Calculations on Hf3ZrNb8 (space group R3m, #160) with r2SCAN meta-GGA (remark: metallic, and in good metals electrons carry most of the heat) yield a B/G ratio of 5.67, a longitudinal wave velocity of 4.37 km/s, a vt of 1.65 km/s, a mean sound speed of 1.87 km/s, a Debye temperature (ΘD) of 206 K and a minimum lattice thermal conductivity of 0.58 W/(m·K).
Calculations on LiPt3B (space group P-62m, #189) with r2SCAN meta-GGA (remark: metallic, and in good metals electrons carry most of the heat) yield a B/G ratio of 3.68, a longitudinal wave velocity of 4.28 km/s, a vt of 1.91 km/s, a mean sound speed of 2.15 km/s, a Debye temperature (ΘD) of 267 K and a minimum lattice thermal conductivity of 0.78 W/(m·K).
Calculations on Y2Co2In3 (space group C2/m, #12) with r2SCAN meta-GGA (remark: metallic, and in good metals electrons carry most of the heat) yield a B/G ratio of 1.95, a longitudinal wave velocity of 4.17 km/s, a vt of 2.30 km/s, a mean sound speed of 2.56 km/s, a Debye temperature (ΘD) of 276 K and a minimum lattice thermal conductivity of 0.64 W/(m·K).
With r2SCAN meta-GGA, we obtain for La3Zn2Si4 (space group C2/m, #12) (remark: metallic, and in good metals electrons carry most of the heat) a B/G ratio of 1.31, a longitudinal wave velocity of 5.61 km/s, a vt of 3.45 km/s, a mean sound speed of 3.81 km/s, a Debye temperature (ΘD) of 405 K and a minimum lattice thermal conductivity of 0.89 W/(m·K).
With r2SCAN meta-GGA, we obtain for BaSrZrNbO6 (space group F-43m) (remark: metallic, and in good metals electrons carry most of the heat) a B/G ratio of 1.90, a longitudinal wave velocity of 7.06 km/s, a vt of 3.92 km/s, a mean sound speed of 4.37 km/s, a Debye temperature (ΘD) of 540 K and a minimum lattice thermal conductivity of 1.4 W/(m·K).
With r2SCAN meta-GGA, we obtain for MgRu6Ga5 (space group Immm, #71) (remark: metallic, and in good metals electrons carry most of the heat) a B/G ratio of 2.05, a longitudinal wave velocity of 5.73 km/s, a vt of 3.11 km/s, a mean sound speed of 3.47 km/s, a Debye temperature (ΘD) of 432 K and a minimum lattice thermal conductivity of 1.2 W/(m·K).
With r2SCAN meta-GGA, we obtain for Cu3Ag (space group Pmmm) (remark: metallic, and in good metals electrons carry most of the heat) a B/G ratio of 4.35, a longitudinal wave velocity of 4.38 km/s, a vt of 1.84 km/s, a mean sound speed of 2.08 km/s, a Debye temperature (ΘD) of 264 K and a minimum lattice thermal conductivity of 0.81 W/(m·K).
With r²SCAN+U, we obtain for MgV2O2(PO4)2 (space group P1, #1) a B/G ratio of 1.85, a longitudinal wave velocity of 7.44 km/s, a vt of 4.17 km/s, a mean sound speed of 4.64 km/s, a Debye temperature (ΘD) of 615 K and a minimum lattice thermal conductivity of 1.7 W/(m·K).